* monoclinic KYbW₂O₈: rev-vdW-DF2 unit cell volume (48 atoms) 627.8 Å³, volume per atom 13.08 Å³
* Cd₂Zn₅Te₇ (space group R3m): PET-OMAD-S (machine-learned potential) unit cell volume (hexagonal axes, Z = 3) 1248 Å³
* Tc₃Pd (space group P6₃/mmc): r2SCAN unit cell volume (Z = 2) 114.2 Å³, volume per atom 14.27 Å³
* CuCdGaS3 (space group C2221): r2SCAN+rVV10 unit cell volume 489.4 Å³, number of formula units Z 4
* Zn₂TiO₄ (space group P3̄m1): MACE-MPA-0 (machine-learned potential) unit cell volume 168.1 Å³, number of atoms in the cell 14, volume per atom 12.01 Å³
* GaAl₂N₂P (space group P3m1): PBEsol unit cell volume 81.76 Å³, number of atoms in the cell 6
* ThSc₃ (space group Pm3̄m): PET-MAD-S 1.6 (machine-learned potential) unit cell volume 106.8 Å³, number of formula units Z 1
* AlLaRu₂Ge₂ (space group P4mm): rev-vdW-DF2 unit cell volume 118.0 Å³, number of formula units Z 1
* Al₂NbVTe₆ (space group P1̄): r2SCAN+rVV10 unit cell volume (80 atoms) 2383 Å³
* As₂O₃ (space group Pccn): PBEsol (remark: doubtful) unit cell volume 311.9 Å³, number of formula units Z 4
* MoSi2-type Au₂Al (space group I4/mmm): PBEsol unit cell volume 96.70 Å³, number of formula units Z 2
* Hf₄Pd₂AgAu₅ (space group I4mm): PBEsol unit cell volume (24 atoms) 419.3 Å³
* HgCdTe₂ (space group R3m): r2SCAN+rVV10 unit cell volume (hexagonal axes) 416.0 Å³, number of formula units Z 3
* Si₄GeSn₃ (space group Pmm2): MACE-MPA-0 (machine-learned potential) unit cell volume 206.9 Å³, number of formula units Z 1
* ordered Sr₀.₅Ca₀.₅O₃ (space group C2): r2SCAN unit cell volume 211.9 Å³, number of atoms in the cell 16
* CaCo2O4 (space group Cmcm): r2SCAN+U unit cell volume 290.9 Å³, number of atoms in the cell 28, volume per atom 10.39 Å³
* CrFeO₃ (space group R32): rigid-ion Morse (force field) unit cell volume (hexagonal axes, Z = 6) 290.1 Å³
* Rb₂ZnMnF₆ (space group Fm3̄m): r2SCAN+U unit cell volume (Z = 4) 581.2 Å³
* Ba₄SiGeO₈ (space group Pm): LDA unit cell volume 231.2 Å³, number of formula units Z 1, volume per atom 16.52 Å³
* monoclinic CaGe₂O₅: PBEsol unit cell volume 366.0 Å³, number of atoms in the cell 32
* Pt₄Pd₆LiZn (space group I4/mmm): BEEF-vdW unit cell volume 365.6 Å³, number of atoms in the cell 24, volume per atom 15.24 Å³
* AlLi (space group P6̄m2): PBEsol unit cell volume (2 atoms) 31.84 Å³
* In₂Ga₂SSe₃ (space group P3m1): PBE+D3(BJ) unit cell volume 207.7 Å³, number of formula units Z 1
* PdAuSnSb (space group P3m1): PBE unit cell volume (4 atoms) 90.89 Å³
* BaMgPH (space group P63mc): r2SCAN+D3(BJ) unit cell volume 181.4 Å³, number of formula units Z 2, volume per atom 22.67 Å³
* Ca2LaP2 (space group R-3m): r2SCAN+rVV10 unit cell volume (hexagonal axes, 15 atoms) 485.6 Å³
* γ-Cu3Sn (space group Fm-3m): HSE06 unit cell volume (16 atoms) 231.3 Å³
* ordered In₀.₇₅Ga₀.₂₅P (space group R3m): PET-OMAD-S (machine-learned potential) unit cell volume (hexagonal axes, 24 atoms) 578.0 Å³
* TlSbSeTe (space group R3m): PET-OMAD-S (machine-learned potential) unit cell volume (hexagonal axes, 12 atoms) 358.1 Å³
* CdLaZnIn₂ (space group I4mm): vdW-DF3-opt1 unit cell volume (10 atoms) 236.3 Å³
* AcY₂Tl₃Te₆ (space group C2/m): PBEsol unit cell volume (24 atoms) 833.9 Å³
* ScAuGaAl4 (space group P4/mmm): PET-MAD-S 1.6 (machine-learned potential) unit cell volume (7 atoms) 124.2 Å³